## As2Ba2OZn2 [No. 12], calculated at 300 K
r2SCAN results
frequency below which heat is carried in 100 nm grains (50%): 54 cm-1
frequency below which heat is carried in 100 nm grains (90%): 117 cm-1

## SrTiSi2O7 [Cmcm], at 600 K
r2SCAN results
frequency below which heat is carried in 100 nm grains (50%): 139 cm-1
frequency below which heat is carried in 100 nm grains (90%): 518 cm-1

## Yb(OH)2Cl [Pnma], at 300 K
r2SCAN+rVV10 results
frequency below which heat is carried in 100 nm grains (50%): 77 cm-1

## MnO6Sc2V [No. 1], calculated at 300 K
r2SCAN+U results
frequency below which heat is carried in 100 nm grains (50%): 97 cm-1
frequency below which heat is carried in 100 nm grains (90%): 221 cm-1

## Ti2Pd2GaBi [I-42d], at 300 K
r2SCAN results
frequency below which heat is carried in 100 nm grains (50%): 52 cm-1
frequency below which heat is carried in 100 nm grains (90%): 109 cm-1

## Ba2F2S3V [No. 62], calculated at 600 K
r2SCAN results
frequency below which heat is carried in 100 nm grains (50%): 43 cm-1
frequency below which heat is carried in 100 nm grains (90%): 167 cm-1

## defect chalcopyrite zinc aluminum telluride, calculated at 600 K
r2SCAN+rVV10 results
frequency below which heat is carried in 100 nm grains (50%): 42 cm-1
frequency below which heat is carried in 100 nm grains (90%): 82 cm-1

## MnO6Sn2 [No. 136], calculated at 300 K
r2SCAN+U results
frequency below which heat is carried in 100 nm grains (50%): 118 cm-1
frequency below which heat is carried in 100 nm grains (90%): 258 cm-1

## AlPSe4 [No. 23], calculated at 600 K
r2SCAN+rVV10 results
frequency below which heat is carried in 100 nm grains (50%): 82 cm-1
frequency below which heat is carried in 100 nm grains (90%): 188 cm-1

## RuPSe [P21/c], at 600 K
r2SCAN results
frequency below which heat is carried in 100 nm grains (50%): 111 cm-1
frequency below which heat is carried in 100 nm grains (90%): 194 cm-1

## CuGdO2 [No. 166], calculated at 300 K
r2SCAN results
frequency below which heat is carried in 100 nm grains (50%): 60 cm-1
frequency below which heat is carried in 100 nm grains (90%): 157 cm-1

## ilmenite-type manganese metagermanate [No. 148], calculated at 600 K
r2SCAN+U results
frequency below which heat is carried in 100 nm grains (50%): 95 cm-1
frequency below which heat is carried in 100 nm grains (90%): 261 cm-1